Calculated properties

Calculations on LiH2I [Pmmn, orthorhombic] with r²SCAN+D3(BJ) yield a unit cell volume (8 atoms) of 162.1 Å³.

With r2SCAN, we obtain for fcc Fe [Fm-3m] (remark: not the ground state; doubtful) a unit cell volume of 48.74 Å³, a number of atoms in the cell of 4 and a volume per atom of 12.19 Å³.

Calculations on Rh3GaSb [P-6m2] with r2SCAN yield a unit cell volume (5 atoms) of 82.50 Å³.

Calculations on Li3PdSi2 [I4_1/amd, tetragonal] with r2SCAN yield a unit cell volume of 310.6 Å³ and a number of formula units Z of 4.

With MACE-MPA-0 (machine-learned potential), we obtain for NaBiO2 [I4_1/amd, tetragonal] a unit cell volume of 244.0 Å³ and a number of formula units Z of 4.

With PBE, we obtain for Ca2Ni2Ge [Fdd2] a unit cell volume of 775.6 Å³ and a number of atoms in the cell of 40.

With PET-OMAD-S+D3(BJ) (machine-learned potential), we obtain for C2H6IAs [Pbca] a unit cell volume (Z = 8) of 966.1 Å³.

Calculations on Ti3Al [P63/mmc] with HISS yield a unit cell volume of 130.4 Å³ and a number of atoms in the cell of 8.

Calculations on CoNi2 [I4/mmm, tetragonal] with mBEEF yield a unit cell volume (Z = 2) of 62.90 Å³.

Calculations on InGa2Al3P6 [Cm, monoclinic] with SevenNet-l3i5 (machine-learned potential) yield a unit cell volume (24 atoms) of 519.9 Å³ and a volume per atom of 21.66 Å³.

With r²SCAN+rVV10, we obtain for Ba2PdAl [R3m, rhombohedral] a unit cell volume (hexagonal axes) of 458.3 Å³ and a number of formula units Z of 3.

With r2SCAN, we obtain for Pd4Au2Ag3 [C2/m, monoclinic] a unit cell volume of 291.6 Å³ and a number of atoms in the cell of 18.

With r²SCAN+SOC, we obtain for NiAs-type ScTe a unit cell volume (Z = 2) of 102.8 Å³ and a volume per atom of 25.71 Å³.

Calculations on Sn3Ge2Si [P3m1] with PBE yield a unit cell volume of 176.3 Å³ and a number of atoms in the cell of 6.

Calculations on K4SeTe [P4/mmm, tetragonal] with PBEsol yield a unit cell volume of 242.8 Å³, a number of formula units Z of 1 and a volume per atom of 40.47 Å³.

Calculations on CdZn2S3 [P3m1, trigonal] with PBEsol yield a unit cell volume of 126.1 Å³ and a number of formula units Z of 1.